Computed values

When löllingite-type RuAs2 (110) (As-terminated, with As and 2 Ru beneath, from the bulk band edges) is calculated with r2SCAN meta-GGA, the E_vac − E_CBM is 4.8 eV.
When orthorhombic strontium zinc oxide Sr2ZnO3 (101) in Pnma (Sr-terminated, with 2 O and Sr beneath, from the bulk band edges) is calculated with r2SCAN meta-GGA, the E_vac − E_CBM is -0.6 eV.
We ran r2SCAN meta-GGA on the (110) surface of Ba2In2O5 in Ima2 (ending in half a plane of In over BaO, from the bulk band edges) and found that its E_vac − E_CBM is 2.5 eV.
When hexagonal Ga1 I3 O9 (11-20) in P6_3 (terminated by a half-occupied layer of Ga, with O beneath, from the bulk band edges) is calculated with HSE06 hybrid DFT, the E_vac − E_CBM is 3.9 eV.
We ran DFT-LDA on a freestanding sheet of trigonal Br1 Cr1 Se1 in P3m1 (2 ML) (remark: doubtful) and found that its E_vac − E_CBM is 4.4 eV.
We ran r2SCAN meta-GGA on monoclinic K1 P3 Si2 (110) in C2/c (terminated by 2 P, with 2 Si beneath, from the bulk band edges) and found that its E_vac − E_CBM is 3.6 eV.
We ran OFR2 on tetragonal sodium thallium oxide NaTlO2 (101) in I4_1/amd (4.3 Å thick layer) and found that its E_vac − E_CBM is 3.0 eV.
When triclinic Ba1 Cu2 S3 Se1 Sn1 (110) in P1 (SeS-terminated, with Cu beneath, from the bulk band edges) is calculated with r2SCAN+rVV10, the E_vac − E_CBM is 4.2 eV.
When the (100) surface of Hg5S3Se2 in C2 (14.2 Å film) is calculated with HSE06 hybrid DFT, the E_vac − E_CBM is 4.9 eV.
We ran r2SCAN meta-GGA on NaCl-type MgSe (311) (terminated by a half-occupied layer of Se, with Mg beneath, from the bulk band edges) and found that its E_vac − E_CBM is 3.6 eV.
We ran HSE06 hybrid DFT on hexagonal Br6 Eu4 O1 (10-10) in P6_3mc (Br-terminated, with 2 Br beneath, from the bulk band edges) and found that its E_vac − E_CBM is 2.0 eV.
We ran HSE06 hybrid DFT on trigonal Er2 O2 Se1 (10-10) in P-3m1 (terminated by a half-occupied layer of Se, with ErO beneath, from the bulk band edges) (remark: 4f levels left out) and found that its E_vac − E_CBM is 3.0 eV.
We ran HSE06 hybrid DFT on the (001) surface of HgCdTe2 in P-4m2 (ending in half a plane of Hg over Te, from the bulk band edges) and found that its E_vac − E_CBM is 4.6 eV.
We ran HSE06 hybrid DFT on orthorhombic F2 I1 Na1 O2 (010) in Cmcm (terminated by 2 O, with IF2 beneath, from the bulk band edges) and found that its E_vac − E_CBM is 3.0 eV.
We ran vdW-DF-cx on a freestanding sheet of indium gallium telluride In3GaTe4 and found that its E_vac − E_CBM is 4.2 eV.
When the (010) surface of C15H15Cl5Cu5N3S3 in Cm (ending in H over H, CN, C2H2 and Cl, from the bulk band edges) is calculated with HSE06 hybrid DFT, the E_vac − E_CBM is 1.1 eV.
We ran HSE06 hybrid DFT on monoclinic hafnium nitride Hf3N4 (001) in C2/m (N-terminated, with Hf beneath, from the bulk band edges) and found that its E_vac − E_CBM is 3.9 eV.
When monoclinic FeCl2·2H2O (010) in C2/m (terminated by 2 H, with O and FeCl2 beneath, from the bulk band edges) is calculated with r2SCAN+U+rVV10, the E_vac − E_CBM is 1.7 eV.
When tetragonal Ba2 Cu2 Nd2 O11 Ti2 (112) in P4/mmm (Cu-terminated, with O (out of TiO2), a half-occupied layer of Ba2O2, 2 O, TiO (out of TiO2) and Nd2O beneath, from the bulk band edges) is calculated with r2SCAN meta-GGA (remark: 4f levels left out), the E_vac − E_CBM is 4.2 eV.
We ran r2SCAN+rVV10 on the (100) surface of C3H10N2TeZn in Pbcm (ending in H over CH2, from the bulk band edges) and found that its E_vac − E_CBM is 0.4 eV.
We ran HSE06 hybrid DFT on the (103) surface of Cu2MgSnTe4 in I-4 (ending in Te over Mg, from the bulk band edges) and found that its E_vac − E_CBM is 4.3 eV.
We ran r2SCAN+rVV10 on monoclinic Ag2 In2 Se3 Te1 (110) in C2 (Te-terminated, with In beneath, from the bulk band edges) and found that its E_vac − E_CBM is 5.0 eV.
When the (100) surface of Zr6O11 in Pmm2 (ending in Zr3O6 over Zr3O5, from the bulk band edges) is calculated with HSE06 hybrid DFT, the E_vac − E_CBM is 1.9 eV.
When monoclinic Ag2 Cr2 Ge1 S6 (010) in C2/m (terminated by a half-occupied layer of GeS2, with AgCr beneath, from the bulk band edges) is calculated with HSE06 hybrid DFT, the E_vac − E_CBM is 4.7 eV.
We ran r2SCAN meta-GGA on tetragonal strontium zirconium titanium oxide Sr4ZrTi3O12 (001) in P4/mmm (TiO2-terminated, with SrO and ZrO2 beneath, from the bulk band edges) and found that its E_vac − E_CBM is 4.1 eV.
When the (10-10) surface of Sc2S3 in R-3c (7.4 Å film) is calculated with EV93, the E_vac − E_CBM is 4.1 eV.
When the (001) surface of Gd3Y13O24 in C2 (ending in YO2 over Y2O, from the bulk band edges) is calculated with HSE06 hybrid DFT, the E_vac − E_CBM is 0.4 eV.
We ran TM on tetragonal Hg5 Se2 Te3 (100) in I-4m2 (9.0 Å thick layer) and found that its E_vac − E_CBM is 4.4 eV.
We ran r2SCAN meta-GGA on triclinic bismuth zirconium oxide BiZrO4 (010) in P-1 (terminated by 2 O, with Bi beneath, from the bulk band edges) and found that its E_vac − E_CBM is 4.3 eV.
We ran HSE06 hybrid DFT on cubic Ba2 Lu1 O6 Sb1 (111) in Fm-3m (terminated by a half-occupied layer of Lu, with BaO3 beneath, from the bulk band edges) and found that its E_vac − E_CBM is -1.4 eV.
When the (011) surface of Ba6Mg7F26 in Immm (ending in 2 F (out of BaF2) over 2 Mg, from the bulk band edges) is calculated with HSE06 hybrid DFT, the E_vac − E_CBM is 0.4 eV.
We ran HSE06 hybrid DFT on monoclinic F2 O4 Pb2 S1 (31-1) in C2/c (terminated by O (out of PbOF), with PbF (out of PbOF) and S beneath, from the bulk band edges) and found that its E_vac − E_CBM is 1.8 eV.